Computed values

With r2SCAN+rVV10, we obtain for tetragonal AuInSe2 (gold indium selenide) in #121 a rms displacement along one axis at 0 K (Au) of 0.042 Å, a rms displacement along one axis at 0 K (In) of 0.046 Å and a rms displacement along one axis at 0 K (Se) of 0.047 Å. Calculations on hexagonal intermetallic YPtSn in #189 with r2SCAN yield a rms displacement along one axis at 0 K (Y) of 0.039 Å, a rms displacement along one axis at 0 K (Pt) of 0.033 Å and a rms displacement along one axis at 0 K (Sn) of 0.035 Å.